We ran r²SCAN with HSE06 band edges on Sn replacing Bi in TbBi2O4Br (P4/mmm, tetragonal) (defect formation energy minimized over growth conditions) and found that its formation energy with Fermi level at valence band top (charge 0) is 1.27 eV and its formation energy with Fermi level at valence band top (charge -1) is 2.88 eV.